First-principles data

PET-MAD-S 1.6 (machine-learned potential) run on Be3 Cd3 Se2 Te4 [#156] finished: cell volume V = 321.1 Å³, number of formula units Z = 1
SevenNet-0 (machine-learned potential) run on F6 Ir1 Li1 [#166] finished: unit cell volume (hexagonal axes) = 324.5 Å³, number of formula units Z = 3
MACE-MPA-0 (machine-learned potential) run on Ba3 Nb1 O7 Rh1 [#107] finished: cell volume V (Z = 2) = 374.4 Å³
DFT (r2SCAN) run on Se1 Te1 Zr2 [#38] finished: cell volume = 531.2 Å³, number of formula units Z = 6
DFT (r2SCAN) run on Al1 Pt1 Y1 [#187] finished: unit cell volume (Z = 1) = 61.77 Å³, volume per atom = 20.59 Å³
hybrid DFT (HSE06) run on Ag1 Bi2 O10 Ta1 Te2 [#2] finished: conventional cell volume (Z = 1) = 270.2 Å³
DFT-PBEsol run on AlB2-type TaB2 [#191] finished: unit cell volume (3 atoms) = 27.09 Å³
SevenNet-l3i5 (machine-learned potential) run on Ge1 Pb2 S1 Se2 [#44] finished: cell volume V (Z = 2) = 320.5 Å³, volume per atom = 26.71 Å³
r²SCAN+rVV10 run on Cu2 Mg1 Si1 Te4 [#121] finished: volume of the conventional unit cell (16 atoms) = 438.2 Å³
r²SCANh run on Cd1 K2 Se2 Si1 Te2 [#42] finished: volume of the unit cell (Z = 4) = 984.6 Å³
SevenNet-0 (machine-learned potential) run on O4 Ti1 W1 [#30] finished: volume of the conventional unit cell (12 atoms) = 138.0 Å³
DFT (r2SCAN) run on Ga2Se2Te [Immm] finished: volume of the unit cell (10 atoms) = 250.1 Å³
DFT (r2SCAN) run on AuGaTe2 [I-42d] finished: volume of the conventional unit cell (Z = 4) = 481.1 Å³, volume per atom = 30.07 Å³
DFT-PBE run on Sr2CoO3Cl [P4/nmm] finished: cell volume V = 225.3 Å³, number of atoms in the cell = 14
r²SCAN+U run on RbWO(P2O7) [P21/c] finished: volume of the unit cell = 719.0 Å³, number of atoms in the cell = 48
DFT-PBEsol run on Fe4 Ni1 Ti5 [#123] finished: volume of the unit cell (Z = 1) = 125.4 Å³, volume per atom = 12.54 Å³
rev-vdW-DF2 run on S2 Se2 W1 Zr1 [#156] finished: unit cell volume = 128.6 Å³, number of formula units Z = 1
hybrid DFT (HSE06) run on B2 Ba1 O6 Pb1 [#148] finished: conventional cell volume (hexagonal axes) = 408.9 Å³, number of atoms in the cell = 30, volume per atom = 13.63 Å³
HSE12s run on As1 C2 In1 Mo4 [#187] finished: cell volume V = 109.6 Å³, number of formula units Z = 1, volume per atom = 13.70 Å³
DFT (r2SCAN) run on Cd1 In2 S2 Se2 [#216] finished: unit cell volume (Z = 8) = 1400 Å³
DFT-PBE run on Hg2SSe [P3m1] finished: volume of the conventional unit cell = 231.2 Å³, number of atoms in the cell = 8
SevenNet-l3i5 (machine-learned potential) run on rock-salt SrO [Fm-3m] finished: conventional cell volume (Z = 4) = 141.1 Å³
DFT (LDA) run on Al2 In1 N3 [#156] finished: volume of the conventional unit cell (Z = 1) = 70.62 Å³, volume per atom = 11.77 Å³
DFT (r2SCAN) run on Sb1 Sc1 Se1 [#129] finished: unit cell volume = 146.2 Å³, number of atoms in the cell = 6
DFT-PBE run on C2 Si1 Ti1 [#115] finished: unit cell volume = 47.35 Å³, number of formula units Z = 1, volume per atom = 11.84 Å³
DFT-PBEsol run on Bi3 Cu1 La5 [#193] finished: unit cell volume (Z = 2) = 539.6 Å³
SevenNet-0 (machine-learned potential) run on As1 In1 O4 [#63] finished: unit-cell volume = 330.7 Å³, number of formula units Z = 4, volume per atom = 13.78 Å³
DFT (r2SCAN) run on F8 Ge1 K2 Na1 [#2] finished: conventional cell volume (12 atoms) = 172.4 Å³
r²SCAN+U run on B1 H2 Mn2 Na1 O11 Si3 [#2] finished: cell volume = 423.6 Å³, number of atoms in the cell = 40
MACE-MPA-0 (machine-learned potential) run on Ag1 Cu3 O2 [#166] finished: unit cell volume (hexagonal axes, Z = 3) = 261.7 Å³
PET-MAD-S 1.6 (machine-learned potential) run on ordered Ta0.6Nb0.4C [#166] finished: unit cell volume (hexagonal axes, 30 atoms) = 336.0 Å³
vdW-DF-C09 run on Ir1 Ni3 [#12] finished: cell volume V = 91.55 Å³, number of formula units Z = 2, volume per atom = 11.44 Å³